Calculated properties

Task: estimate the SevenNet-0 (machine-learned potential) result for Ag2Se2Sr [P-3m1].
Answer: unit cell volume (5 atoms) 126.4 Å³ and volume per atom 25.29 Å³

Task: estimate the PBEsol result for C40 Si2Ta.
Answer: unit cell volume (Z = 3) 128.9 Å³

Q: What does PBEsol give for cubic CsCdCl3 [Pm-3m]?
A: The unit cell volume is 140.3 Å³, the number of formula units Z is 1 and the volume per atom is 28.05 Å³.

Q: What does MACE-MPA-0 (machine-learned potential) give for Li2CdSiS4 [I-4]?
A: The unit cell volume is 339.3 Å³, the number of formula units Z is 2 and the volume per atom is 21.21 Å³.

Q: What does SCAN give for B1 AlAs?
A: The unit cell volume (Z = 4) is 145.3 Å³.

Task: estimate the SevenNet-l3i5 (machine-learned potential) result for Ni5Ti3 [P4/mmm].
Answer: unit cell volume 100.1 Å³ and number of formula units Z 1

Q: What does r2SCAN give for AsCaLi [Pnma]?
A: The unit cell volume (12 atoms) is 245.5 Å³.

Q: What does r2SCAN give for La2BiV2O8(AsO4) [C2/c]?
A: The unit cell volume is 949.0 Å³ and the number of formula units Z is 4.

Task: estimate the vdW-DF2 result for O8ScSi2Ta [I-4m2].
Answer: unit cell volume (24 atoms) 264.6 Å³

Task: estimate the r2SCAN result for Al4MoNi2Ru2 [P3m1].
Answer: unit cell volume 139.6 Å³, number of atoms in the cell 9 and volume per atom 15.51 Å³

Task: estimate the revPBE result for GaInN2 [P3m1].
Answer: unit cell volume 57.03 Å³ and number of formula units Z 1

Q: What does PBEsol give for HfZrC2 [P-6m2]?
A: The unit cell volume is 199.5 Å³ and the number of formula units Z is 4.

Q: What does SCAN give for B2La2N2PdRh [P-4m2]?
A: The unit cell volume (Z = 1) is 112.4 Å³.

Task: estimate the r2SCAN result for EuO16Pt2S4 [C2/m].
Answer: unit cell volume 662.9 Å³ and number of atoms in the cell 46

Q: What does r2SCAN give for Cu2Mn3Se4 [P-43m]?
A: The unit cell volume is 194.2 Å³ and the number of formula units Z is 1.

Task: estimate the SevenNet-l3i5 (machine-learned potential) result for ordered Ge1.5Si0.5C [P6_3/mmc].
Answer: unit cell volume 158.7 Å³ and number of atoms in the cell 12